{"compound": "Hf7Nb2N9", "space_group": "Fm-3m", "method": "DFT (r2SCAN)", "mass per unit volume [g/cc]": 12.62, "decomposition energy ΔE_d (compound minus competing phases) [meV atom⁻¹]": 61, "crystal binding energy relative to isolated atoms [eV per atom]": 7.36, "D(E_F) [per eV per atom]": 0.32}
{"compound": "CsK2InP2", "space_group": "Ibam", "method": "r2SCAN+rVV10", "convex hull distance ΔE_hull [meV atom⁻¹]": 54, "crystal binding energy relative to isolated atoms [eV per atom]": 2.56, "mass per unit volume [g/cc]": 3.18}
{"compound": "D03-ordered triiron aluminide", "system": "-1% equibiaxial strain in (001)", "method": "r2SCAN+SOC", "electronic DOS in a window of about ±0.2 eV centered on the Fermi energy [states/eV per atom]": 0.800, "maximum local spin moment [μB]": 2.631, "largest absolute orbital contribution to an atom's magnetic moment [μB]": 0.084, "experiment": "unstrained Fe3Al (DO3, Fm-3m): ordered moment 2.16 μB (for Fe, 298 K, Fe_II site (8 Fe neighbours), spin moment, neutron diffraction)"}
{"compound": "C6H8N6", "space_group": "C2/c, monoclinic", "method": "hybrid DFT (HSE06)", "calculated electronic band gap [eV]": 4.6}
{"compound": "YInN2", "space_group": "Pmma", "method": "G0W0 with the Wannier-Mott model (from r2SCAN)", "remark": "with the binding by the Wannier-Mott model", "calculated optical energy gap from BSE on top of G0W0 [eV]": 1.30, "lowest direct exciton energy (G0W0+BSE) [eV]": 1.35}
{"compound": "AlCaLiSi2", "space_group": "I-4m2, tetragonal", "method": "DFT (r2SCAN)", "partial DOS of Ca 3d states at E_F per eV and Ca atom": 0.24, "partial DOS of Al 3p states at E_F per eV and Al atom": 0.19, "partial DOS of Si 3p states at E_F per eV and Si atom": 0.18}
{"compound": "O4SiV2", "space_group": "Fd-3m, cubic", "system": "T = 300 K", "method": "r2SCAN+U", "frequency at which the normalised accumulated lattice thermal conductivity reaches 50% [cm^-1]": 109, "frequency at which the normalised accumulated lattice thermal conductivity reaches 90% [cm^-1]": 240}
{"compound": "CsSe2V", "space_group": "C2/c, monoclinic", "system": "opposite spins on successive (010) layers", "method": "DFT-PBEsol", "average volume per atom [Å^3/atom]": 32}
{"compound": "GeNd2O5", "space_group": "P21/c, monoclinic", "method": "DFT (r2SCAN)", "effective mass of electrons [m0]": 0.48}
{"compound": "MgPdYZn", "space_group": "F-43m, cubic", "method": "DFT (r2SCAN)", "average volume per atom [Å^3/atom]": 19}
{"compound": "sodium gallate", "system": "thin film exposing the (010) face, approximately 7 Å thick, with Ag on the outermost Na sites", "method": "WC", "VBM depth below vacuum [eV]": 6.0}
{"compound": "AgTaO3", "space_group": "R-3c", "system": "electrons", "method": "HSE06 with spin–orbit coupling", "Seebeck coefficient (1e+18 cm⁻³ doping, 600 K) [μV K⁻¹]": -687, "Seebeck coefficient (1e+19 cm⁻³ doping, 600 K) [μV K⁻¹]": -489, "Seebeck coefficient (1e+20 cm⁻³ doping, 600 K) [μV K⁻¹]": -294, "Seebeck coefficient (1e+21 cm⁻³ doping, 600 K) [μV K⁻¹]": -116}